First-principles data

At the r2SCAN+DMFT at 600 K with a fixed double counting, paramagnetic level, cubic Mn2 Mo1 Ti1 [No. 225] (double counting: fixed, bands: r2scan, kelvin: 600) shows a paramagnet's gap by DMFT of 0.0 eV, a mass enhancement by DMFT of 1.16, an electronic heat capacity coefficient γ by DMFT, per formula unit of 3.2 mJ/(mol K²), a paramagnet's largest lasting local moment along one axis by DMFT of 0.09 μB and a largest instantaneous local moment along one axis by DMFT of 1.75 μB. At the r2SCAN+DMFT at 600 K with a fixed double counting, paramagnetic level, MnIr4 [I4/m] shows a paramagnet's gap by DMFT of 0.0 eV and a largest instantaneous local moment along one axis by DMFT of 2.84 μB. At the r2SCAN+DMFT at 600 K with a fixed double counting, paramagnetic level, hexagonal Fe5 Mn1 [No. 191] (double counting: fixed, bands: r2scan, kelvin: 600) shows a paramagnet's gap by DMFT of 0.0 eV, a paramagnet's largest lasting local moment along one axis by DMFT of 3.89 μB and a largest instantaneous local moment along one axis by DMFT of 3.99 μB. According to PBEsol+DMFT at 600 K with a fixed double counting, paramagnetic, rhombohedral Co5 Mg1 Ni4 Y2 [No. 160] (double counting: fixed, bands: pbesol, kelvin: 600) has a paramagnet's gap by DMFT of 0.0 eV, a mass enhancement by DMFT of 2.11, an electronic heat capacity coefficient γ by DMFT, per formula unit of 106.1 mJ/(mol K²), a paramagnet's largest lasting local moment along one axis by DMFT of 0.84 μB and a largest instantaneous local moment along one axis by DMFT of 1.58 μB.